Simulation summary

Task: estimate the PET-MAD, harmonic, at constant volume, on a structure that the potential relaxed and DFT didn't result for cesium cadmium arsenide (CsCd<sub>4</sub>As<sub>3</sub>) in P4/mmm, #123 (element: Cs).
Answer: MLIP harmonic C<sub>V</sub>(298 K) 195.2 J/(mol K)